Computed values

According to DFT (r2SCAN), hexagonal YNiCu [P-6m2] has an E_hull of 38 meV/atom, an energy of cohesion of 4.49 eV per atom, a N(E_F) of 0.71 per eV per atom, a γ_band of 5.04 mJ/(mol K²) and a ρ_calc of 6.65 g/cm^3.
At the DFT (r2SCAN) level, orthorhombic YIrAl4 [Pmma] shows an E_hull of 99 meV/atom, an energy of cohesion of 5.01 eV per atom, a N(E_F) of 0.25 per eV per atom, a γ_band of 3.54 mJ/(mol K²), a ρ_calc of 5.95 g/cm^3 and a SOC-corrected formation energy of -0.731 eV per atom.
According to DFT (r2SCAN), pure PtSn4 has an excess volume relative to the pure elements of -4.62 %, an enthalpy of formation of -155.0 kJ/mol, a signed distance to the convex hull of competing phases (negative if stable) of -3.75 kJ/mol, an E of 93.9 GPa, an incompressibility of 70 GPa and a shear modulus (μ) of 37 GPa.
At the PET-OMAD-S (machine-learned potential) level, orthorhombic Ti2NbAl5 [Pmmm] shows a lowest optical phonon frequency at Γ (imaginary shown as negative) of 157.8 cm^-1, a mean linear expansion coefficient α at 300 K of 10.10 ppm/°C, a macroscopic Grüneisen parameter at 300 K of 1.466, a heat capacity C_p at 300 K of 179.84 J/(mol K) and an entropy at 298.15 K of 191.36 J/(mol K).
According to DFT (r2SCAN), tetragonal Ba9Mg4H [I4/m] has an E_hull of 24 meV/atom, an energy of cohesion of 2.05 eV per atom, a N(E_F) of 0.83 per eV per atom, a γ_band of 27.3 mJ/(mol K²) and a ρ_calc of 3.43 g/cm^3.
At the PBEsol+DMFT level, the (010) facet of monoclinic Hf2NiP [P21/m] (7.1-Å-thick slab) shows a Sommerfeld coefficient γ of 8.824 mJ/(mol K²).
According to DFT (r2SCAN), orthorhombic Tm2OsB6 [Pbam] (remark: 4f levels left out) has an E_hull of 0.0 meV/atom, a N(E_F) of 0.07 per eV per atom, a γ_band of 1.44 mJ/(mol K²), a ρ_calc of 10.57 g/cm^3 and a SOC-corrected formation energy of -0.785 eV per atom.
At the DFT (r2SCAN) level, cubic Ag6MnGeS8 [F-43m] shows a S_vib at 50 K of 125 J/(mol K), a S_vib at 100 K of 261 J/(mol K), a S_vib at 200 K of 469 J/(mol K), a S_vib at 298 K of 611 J/(mol K), a S_vib at 600 K of 878 J/(mol K) and a S_vib at 1000 K of 1080 J/(mol K).
According to PBEsol+DMFT, the (0001) facet of hexagonal CrCo3 [P63/mmc] (3.9-Å-thick slab) has a Sommerfeld coefficient γ of 36.856 mJ/(mol K²).
According to r2SCAN, harmonic, at constant volume, cubic Sc3Cu3Sb4 [I-43d] has a harmonic vibrational heat capacity at 298 K calculated with r2SCAN of 238 J/(mol K).
According to DFT (r2SCAN), cubic Rh2Ge [Fm-3m] has an E_hull of 60 meV/atom, an energy of cohesion of 5.33 eV per atom, a N(E_F) of 0.59 per eV per atom, a γ_band of 4.17 mJ/(mol K²) and a ρ_calc of 9.97 g/cm^3. In experiments on Rh2Ge (PbCl2 type, Pnma), the density is 11.2 g/cm³ (X-ray).
At the DFT (r2SCAN) level, monoclinic Cu7Ge3 [C2/m] shows an E_hull of 87 meV/atom, an energy of cohesion of 3.80 eV per atom, a N(E_F) of 0.29 per eV per atom, a γ_band of 6.8 mJ/(mol K²) and a ρ_calc of 8.62 g/cm^3.
At the DFT (r2SCAN) level, monoclinic TaCrP4 [Cm] shows an E_hull of 112 meV/atom, an energy of cohesion of 4.64 eV per atom, a N(E_F) of 0.25 per eV per atom, a γ_band of 3.54 mJ/(mol K²), a ρ_calc of 6.73 g/cm^3 and a SOC-corrected formation energy of -0.478 eV per atom.
According to PBEsol+DMFT, cubic VCrMnGe [F-43m] has a Sommerfeld coefficient γ of 17.540 mJ/(mol K²).
At the DFT (r2SCAN) level, FeRuIr3 [C2/m] shows an E_hull of 60 meV/atom, an energy of cohesion of 6.51 eV per atom, a N(E_F) of 0.79 per eV per atom, a γ_band of 9.35 mJ/(mol K²), a ρ_calc of 17.8 g/cm^3 and a SOC-corrected formation energy of -0.050 eV per atom.
At the DFT (r2SCAN) level, cubic DyCu4In [F-43m] shows an E_hull of 0.0 meV/atom, a N(E_F) of 0.04 per eV per atom, a γ_band of 0.60 mJ/(mol K²) and a ρ_calc of 9.61 g/cm^3.